At the optB86b-vdW level, orthorhombic indium oxyhydroxide in Pmn2₁, orthorhombic shows a magnetic moment of 0.00 μB/formula unit. According to r2SCAN meta-GGA, tetragonal gadolinium palladium germanide GdPd₂Ge₂ in I4/mmm, tetragonal has a total magnetic moment of 0.00 μB/formula unit.